r2SCAN predicts that AuIrS2 (P6_3/mmc) has an average longitudinal optical (LO) phonon energy of 13 meV.

r²SCAN+rVV10 and r²SCAN gives MgAl2Se4 (I-42m) an average longitudinal optical (LO) phonon energy of 43 meV.

r2SCAN predicts that Ba3CrO6 (Cmc2_1) has an average longitudinal optical (LO) phonon energy of 35 meV.

r²SCAN+rVV10 and r²SCAN gives Ba3Sc2S6 (I4/mmm) an average longitudinal optical (LO) phonon energy of 32 meV.

r2SCAN gives ScGeNbO6 (P42nm) an average longitudinal optical (LO) phonon energy of 87 meV.

r2SCAN predicts that CuGa5S8 (P-42m) has an average longitudinal optical (LO) phonon energy of 36 meV.

r²SCAN+rVV10 and r²SCAN predicts that BaGeSe2 (Pmc2_1) has an average longitudinal optical (LO) phonon energy of 20 meV.

r²SCAN+rVV10 and r²SCAN predicts that C10H14CdN4O4 (P-1) has an average longitudinal optical (LO) phonon energy of 35 meV.